DFT results

r²SCAN gives Sc2TiO5 (Cmcm) a hole Frohlich coupling of 2.94, a hole polaron binding of 253 meV, a hole polaron mass of 3.0 m_e and a mean longitudinal polar phonon of 83 meV.

r²SCAN gives Hf2Ni2InSb (I-42d) a hole Frohlich coupling of 0.234, a hole polaron binding of 7.0 meV, a hole polaron mass of 0.91 m_e and a mean longitudinal polar phonon of 30 meV.

r²SCAN predicts that AlSiCN (P3m1) has a hole Frohlich coupling of 0.904, a hole polaron binding of 105 meV, a hole polaron mass of 1.3 m_e and a mean longitudinal polar phonon of 115 meV.

r2SCAN+rVV10 and r2SCAN gives ScSbSe3 (P2_1/m) a hole Frohlich coupling of 0.933, a hole polaron binding of 25 meV, a hole polaron mass of 0.71 m_e and a mean longitudinal polar phonon of 27 meV.

r²SCAN predicts that MgCdGe2P4 (I-4) has a hole Frohlich coupling of 0.226, a hole polaron binding of 9.9 meV and a mean longitudinal polar phonon of 44 meV.

r2SCAN+rVV10 and r2SCAN gives WMo2Se4S2 (P3m1) a hole Frohlich coupling of 0.027, a hole polaron binding of 1.0 meV and a hole polaron mass of 0.92 m_e.

r2SCAN+rVV10 and r2SCAN gives W3MoS8 (P-6m2) a hole Frohlich coupling of 0.005, a hole polaron binding of 0.23 meV and a hole polaron mass of 0.72 m_e.

r²SCAN predicts that LaSiF7 (P2_1/m) has a hole Frohlich coupling of 19.2 and a mean longitudinal polar phonon of 40 meV.